Simulation summary

1. HIN2Sr4 (space group R-3m, rhombohedral): r²SCAN electron effective mass m* 0.84 m_0
2. Ge2K3O8U (space group P-3m1, trigonal): r2SCAN+U E above hull 51 meV atom⁻¹, density 4.64 g/cm3
3. CoMo2Pt (space group Pmmm, orthorhombic): r²SCAN DOS at E_F with SOC 0.48 per eV per atom
4. Cu2FeGeS4 (space group Pmn2_1, orthorhombic): r²SCAN elastic stiffness C44 28.4 GPa, elastic stiffness C55 26.4 GPa, elastic stiffness C66 30.0 GPa
5. 4H-CSi, C_Si-F_i: HSE06 (remark: the host may rearrange around C_Si–F_i(+1); C_Si–F_i can rearrange into a lower defect) association energy ((C_Si–F_i)^• from C_Si^× + F_i^•, > 0 is attractive) 1.20 eV
6. GaRh2W (space group P4/mmm, tetragonal): r²SCAN magnitude of C_Q(Ga) 9.11 MHz, highest zero-field quadrupole resonance frequency of the Ga nuclei 4.55 MHz
7. CaRhSb2 (space group P4/nmm, tetragonal): r²SCAN Im ε_inter at ħω = 0.5 eV 32, Im ε_inter at ħω = 0.75 eV 27, Im ε_inter at ħω = 1 eV 40, Im ε_inter at ħω = 1.25 eV 22, Im ε_inter at ħω = 1.5 eV 14, Im ε_inter at ħω = 2 eV 16
8. In2NiTb (space group Cmcm, orthorhombic): r²SCAN electron occupation of the 5d subshell per terbium atom 2.2, centre of gravity of the occupied Tb 5d states with respect to the Fermi energy -2.21 eV, electron occupation of the 3d subshell per nickel atom 8.9, centre of gravity of the occupied Ni 3d states with respect to the Fermi energy -1.69 eV, electron occupation of the 5s subshell per indium atom 1.1, centre of gravity of the occupied In 5s states with respect to the Fermi energy -6.01 eV
9. AgIrO8S2 (space group C2/m, monoclinic), Ir_Ag center: r2SCAN with HSE06 band edges (remark: further charges may be stable) transition level ε(2+/+) measured from the VBM 0.28 eV, transition level ε(2+/+) measured down from the CBM 3.35 eV, transition level ε(+/0) measured from the VBM 1.70 eV, transition level ε(+/0) measured down from the CBM 1.93 eV
10. C17H17FO2 (space group P-1, triclinic): r2SCAN+SOC valence-band spin splitting 0.00 meV, α (VB spin splitting) 0.00 eV Å, spin splitting of the conduction band 0.00 meV, SOC-induced spin-splitting parameter α (conduction band) 0.00 eV Å
11. AuGa2Pt (space group C2/m, monoclinic): r²SCAN (remark: metallic, and in good metals electrons carry most of the heat) B/G 5.25, longitudinal speed of sound 3.52 km/s, transverse elastic wave velocity v_t 1.37 km/s, average speed of sound 1.56 km/s, Debye temperature θ_D 177 K, theoretical minimum κ_L 0.51 W m-1 K-1
12. AlP(110) covered by AuGa: r²SCAN interfacial energy γ 0.78 J/m^2
13. YAuSnS3 (space group Pnma): r²SCAN electron occupation of the 3p subshell per sulfur atom 4.7, band center ε_3p − E_VBM of occupied S states -2.98 eV
14. RhSbV (space group F-43m, cubic): r²SCAN abs(m_spin) on V (SOC) 1.71 Bohr magnetons
15. GaIr2PdSc4 (space group R-3m, rhombohedral): r²SCAN spectral reflectance R(λ) at 450 nm 33 %, spectral reflectance R(λ) at 550 nm 35 %, spectral reflectance R(λ) at 633 nm 44 %, spectral reflectance R(λ) at 650 nm 47 %
16. Fm-3m VN(100) on top of Cmcm Sr3Sn2O7(100): r2SCAN+rVV10 (remark: this method failed a lab check: work of separation) work of interfacial separation 0.89 J/m^2
17. HgIr2Se4 (space group Fd-3m): r²SCAN magnetization M 0.00 μB per atom
18. LiMgRbSe2 (space group I-4m2, tetragonal): GGA-PBEsol V/N 25.5 Å^3/atom
19. BaF6Nb (space group Fm-3m, cubic): PET-MAD-S 1.6 (machine-learned potential) Voigt–Reuss–Hill shear modulus 11.25 GPa, Young's modulus (Voigt–Reuss–Hill average) 31.05 GPa, C11 94.99 GPa, C12 17.39 GPa, C44 3.20 GPa, ν_H 0.380
20. O5SrV2 (space group Pmmn, orthorhombic): r²SCAN calculated energy gap 1.15 eV
21. C15 Be2Ta: r²SCAN C_abs/V of a small sphere in water (400–700 nm) 16 μm²/μm³, C_abs/V of a small sphere in water (700–1350 nm) 3.8 μm²/μm³
22. Zn2TeSe (space group Cm), holes: r2SCAN+SOC maximum PF/τ at 300 K 5.7 ×10¹⁰ W/(m K² s), maximum PF/τ at 600 K 19 ×10¹⁰ W/(m K² s), maximum PF/τ at 900 K 33 ×10¹⁰ W/(m K² s)
23. Am2Cl8Rb (space group C2/m, monoclinic): HSE06 calculated band gap in one spin channel 5.69 eV
24. FrGa9Rb2 (space group I-4m2, tetragonal): r²SCAN mean Bader charge on francium atoms 0.64 e, mean Bader charge on rubidium atoms 0.74 e, mean Bader charge on gallium atoms -0.24 e